HSE06 predicts that Rb3(O2)F5 in Cc has a sizes of the largest moments within atomic spheres (O) of 0.56 μB and a sizes of the largest moments within atomic spheres (F) of 0.49 μB.

r2SCAN + spin-orbit coupling gives WO3 in P-42_1m a undoped Seebeck coefficient with scattering by density of states (900 K) of -875 μV/K.

G0W0 with the Bethe-Salpeter equation (from r2SCAN) gives Ba3SiO5 in I4/mcm a calculated optical gap by G0W0 and the Bethe-Salpeter equation of 5.11 eV, an energy of the lowest direct exciton by G0W0 and the Bethe-Salpeter equation of 5.13 eV and a calculated binding energy of the exciton that the optical gap counts of 0.65 eV.

r2SCAN+rVV10 gives YBr2F in Immm a hole density of states mass of 4.1 m_e, an effective density of valence states at 300 K of 2.1e+20 per cm³ and a distance to the next valence band of 0.01 eV.

r²SCAN gives Ti3MnRh2Al3 in P-62m a shear modulus of 72.8 GPa, a Young's modulus of 191 GPa, a Poisson ratio of 0.31, a density of 6.15 g/cm³, a hydrostatic bulk modulus of 167 GPa and a universal anisotropy index of 0.18.

r2SCAN+U+rVV10 gives FeVSbO6 in P4_2nm a density of 5.67 g/cm³ and an energy above competing phases of -6 meV/atom.

r²SCAN predicts that Mn5Ru in C2/m has a states at the Fermi level of 0.62 per eV per atom.

SG4 predicts that LaBi2 in Cmmm (remark: doubtful: it includes the strain energy of another functional's geometry) has a formation energy of -0.80 eV per atom.

r2SCAN+rVV10 gives YAg(110) (Pm-3m) on top of barium metasilicate (001) (P2_12_12_1) (remark: this method failed a lab check: work of separation) a work of separation of 0.99 J/m².

r²SCAN predicts that ordered Sr0.5Ca0.5ZnGe in P-3m1 has a permittivity at 633 nm (ε1) of 13 and a permittivity at 633 nm (ε2) of 31.

r2SCAN+rVV10 predicts that C10H10BrO5P in P-1 has an elastic constant (C45) of -6.1 GPa, an elastic constant (C46) of -1.7 GPa and an elastic constant (C56) of 3.4 GPa.

r²SCAN predicts that Sc8InAl2 in Immm has a density of 3.51 g/cm³.

r²SCAN gives Sn 3d core electrons in orthorhombic CaSnO3 (reference: white tin, in space group 141) a binding energy from the valence band top of 484.01 eV, a binding energy shift of -0.89 eV, an initial state part of the shift of -2.69 eV and a screening part of the shift of 1.80 eV.

r2SCAN+rVV10 predicts that MnAl2Te4 in I-4 has a rms displacement along one axis at 298 K (Mn) of 0.128 Å, a rms displacement along one axis at 298 K (Al) of 0.117 Å and a rms displacement along one axis at 298 K (Te) of 0.117 Å.

HSE06 gives Nb2Pb in I4/mmm an elastic constant C13 of 106.7 GPa, an elastic constant C33 of 252.9 GPa, an elastic constant C44 of 89.14 GPa, a Poisson's ratio (Hill average) of 0.277, a longitudinal speed of sound in a polycrystal of 4.906 km/s and a transverse speed of sound in a polycrystal of 2.725 km/s.

HSE06 predicts that substitutional Si on the Hf site neighboring substitutional Lu on the Hf site in baddeleyite-type HfO2 (remark: the host may rearrange around Lu_Hf–Si_Hf(+1)) has a net spin moment (charge +1) of 2 μB.

r²SCAN predicts that Nb4CrSi3 in I4/mcm has a largest atomic moment of 2.49 μB, a magnetisation of 0.00 T, a size of the spin polarisation at Fermi level of 0.00 % and a lead of parallel spins over the best other order of -288 meV per magnetic atom.

rev-vdW-DF2 gives Au2AgZn4 in R-3m (remark: doubtful: it includes the strain energy of another functional's geometry) a formation energy of -0.15 eV per atom.

r²SCAN predicts that Hf3Ti in P63/mmc has a calculated band gap of 0.00 eV.

r2SCAN with HSE06 band edges predicts that F on O's site in CaCrO4 in I41/amd has a zero phonon line (hole capture at charge 0) of 2.32 eV, a relaxation energy (hole capture at charge 0) of 0.86 eV, a mean phonon energy (hole capture at charge 0) of 80 meV, a lower bound on the Huang Rhys factor (hole capture at charge 0) of 10.7, a classical barrier to nonradiative capture (hole capture at charge 0) of 0.62 eV and an emission peak if radiative (hole capture at charge 0) of 1.46 eV.

r2SCAN+U gives NiP4O11 in P2_1/c an electron density of states mass of 8.6 m_e, an effective density of conduction states at 300 K of 6.3e+20 per cm³, a distance to the next conduction band of its spin of 0.00 eV, a distance to the conduction bottom of the other spin of 0.60 eV, a hole mass of 6.5 m_e and a hole density of states mass of 6.1 m_e.

r²SCAN gives MnFeAl2 in P4/mmm (treated as non-magnetic) a formation energy of 0.05 eV per atom.

PBEsol predicts that In3Ga3NP4As in P1 (biaxially strained by +0.75% in the (010) plane) has a volume of 21.4 Å³ per atom.

r2SCAN+rVV10 predicts that the (100) surface of Cu3TaTe4 in P-43m (ending in half a plane of Cu over 2 Te) has a tensile surface stress averaged over directions of 0.0 N/m.

r2SCAN with HSE06 band edges gives an interstitial H atom in ordered AgCd0.5Zn1.5GaS4 in P1 a transition level above valence band (+1/-1) of 2.00 eV and a transition level below conduction band (+1/-1) of 0.66 eV.

r²SCAN gives La2Sc2O5 in Imma a mean Bader charge (La) of 1.87 e, a mean Bader charge (Sc) of 1.66 e and a mean Bader charge (O) of -1.41 e.

HSE06 predicts that a Si-on-N antisite neighboring substitutional P on the Si site in β-Si3N4 (remark: some electrons of P_Si–Si_N(-3) may be the host's own; P_Si–Si_N can rearrange into a lower defect) has a binding energy (positive if they attract) (P_Si(-2) + Si_N(-1) → P_Si–Si_N(-3)) of 3.36 eV.

r²SCAN predicts that Li2Cd2SbP in R3m has an energy above hull of 35 meV/atom, a cohesive energy of 2.36 eV/atom, a density of 4.97 g/cm³ and a formation energy with spin-orbit coupling of -0.491 eV/atom.

PBEsol predicts that Pb4SnSTe4 in R-3m has a formation energy of -0.38 eV per atom.

r²SCAN gives Sc3Ga5 in Cmcm a plasma frequency of 3.53 eV, a rms Fermi velocity of 4.44 ×10⁵ m/s, a resistivity times mean free path of 18.9 ×10⁻¹⁶ Ω m², a lowest plasma frequency of 2.97 eV, a highest plasma frequency of 3.83 eV and a resistivity times mean free path along best axis of 16.8 ×10⁻¹⁶ Ω m².

r²SCAN gives CrIr2 in Pnma (remark: The state that began with all its spins parallel has moments of quite other sizes, and lies 108 meV per spin above this order in r2SCAN, which is far less than in the model. So its spins don't follow the model, and none of these values can be relied on) a mean field temperature of 740 K, a Curie Weiss temperature of -1090 K and a magnon bandwidth of 309 meV.

HSE06 gives Fe on Mg's site in Mg2ZnTe3 in Cc (site 4a at 0 0.08 0) a transition level above valence band (+1/0) of 0.13 eV, a transition level below conduction band (+1/0) of 2.80 eV, a transition level above valence band (0/-1) of 2.43 eV and a transition level below conduction band (0/-1) of 0.50 eV.